Simulation summary

tetragonal ordered BaSrSi0.5Ge0.5 (space group P-4m2) by vdW-DF-C09 → conventional cell volume (6 atoms) 231.1 Å³, volume per atom 38.52 Å³
Zr3CN2 (space group Immm) by r2SCAN → conventional cell volume 148.8 Å³, number of atoms in the cell 12
monoclinic Mg3Te2S (space group Cc) by LDA → conventional cell volume 683.5 Å³, number of formula units Z 4
monoclinic ZrBr4 (space group P2/c) by r2SCAN+D3(BJ) → conventional cell volume (10 atoms) 325.0 Å³, volume per atom 32.50 Å³
hexagonal Sr2NiAuP2 (space group P-6m2) by r2SCAN → conventional cell volume (6 atoms) 130.0 Å³, volume per atom 21.67 Å³
trigonal ZrSnS3Se (space group P3m1) by BEEF-vdW → conventional cell volume (6 atoms) 156.7 Å³
YNiBe2 (space group R-3m) by r2SCAN → conventional cell volume (hexagonal axes, 36 atoms) 489.2 Å³, volume per atom 13.59 Å³
CaAgO2 (space group C2/m) by vdW-DF2 → conventional cell volume 231.1 Å³, number of atoms in the cell 16
In2GaN2As (space group P3m1) by PBEsol → conventional cell volume 211.2 Å³, number of formula units Z 2
tetragonal Ti3NbCN3 (space group P4mm) by PET-MAD-S 1.6 (machine-learned potential) → conventional cell volume (Z = 1) 80.48 Å³
rhombohedral Ga2AlB2N5 (space group R3m) by PET-OMAD-S (machine-learned potential) → conventional cell volume (hexagonal axes, 30 atoms) 269.2 Å³, volume per atom 8.972 Å³
In2SeS (space group P3m1) by LDA → conventional cell volume 209.4 Å³, number of atoms in the cell 8
monoclinic Ca2Y3TiO8 (space group Cm) by MACE-MPA-0 (machine-learned potential) → conventional cell volume (Z = 2) 381.7 Å³
vacancy-ordered double perovskite Rb2PdBr6 by PET-OMat-S (machine-learned potential) → conventional cell volume 1224 Å³, number of atoms in the cell 36
rhombohedral LiYSe2 (space group R-3m) by PBEsol → conventional cell volume (hexagonal axes) 266.8 Å³, number of atoms in the cell 12, volume per atom 22.23 Å³
monoclinic Nb2VC2 (space group C2/m) by r2SCAN+D3(BJ)-ATM+SOC → conventional cell volume 242.4 Å³, number of atoms in the cell 20
cubic Cu (space group Fd-3m) by PET-OMat-S (machine-learned potential) → conventional cell volume (24 atoms) 300.1 Å³, volume per atom 12.51 Å³
RhGa (space group P213) by PBEsol → conventional cell volume (Z = 4) 110.8 Å³
trigonal Pb2GeGa5 (space group P3m1) by PBEsol → conventional cell volume (8 atoms) 199.0 Å³, volume per atom 24.87 Å³
triclinic C10H12P2O8S2 (space group P-1) by HSE06+D3(BJ) → conventional cell volume (34 atoms) 384.9 Å³
tetragonal CuAuLi8 (space group I41/a) by HSE12s → conventional cell volume (Z = 4) 662.6 Å³
MgNbIr2 (space group I4/mmm) by r2SCAN → conventional cell volume (Z = 2) 123.6 Å³, volume per atom 15.45 Å³
Ga5PSb4 (space group I-4) by r2SCAN → conventional cell volume 536.8 Å³, number of atoms in the cell 20
orthorhombic NaLiPdH4 (space group Pmmm) by HSE06 → conventional cell volume (7 atoms) 79.17 Å³
Co3PbC (space group Pm-3m) by SevenNet-0 (machine-learned potential) → conventional cell volume 59.47 Å³, number of formula units Z 1
tetragonal YGaN2 (space group P4/mmm) by PBEsol → conventional cell volume 49.70 Å³, number of atoms in the cell 4, volume per atom 12.43 Å³
tetragonal Cd4ZnS4Te (space group I-4m2) by r2SCAN+D3(BJ)-ATM → conventional cell volume 510.7 Å³, number of formula units Z 2
tetragonal BaNi2P2 (space group I4/mmm) by PBEsol → conventional cell volume 176.5 Å³, number of formula units Z 2, volume per atom 17.65 Å³
Cu3Si (space group Cmmm) by LDA → conventional cell volume (8 atoms) 90.63 Å³
rhombohedral Hf2ZrC2 (space group R-3m) by r2SCAN → conventional cell volume (hexagonal axes, 15 atoms) 228.0 Å³
tetragonal ordered Sn0.125Ge0.625Si0.25 (space group I-4) by rev-vdW-DF2 → conventional cell volume 391.3 Å³, number of atoms in the cell 16
tetragonal La2AgAu3In4 (space group P-4m2) by r2SCAN → conventional cell volume (10 atoms) 241.9 Å³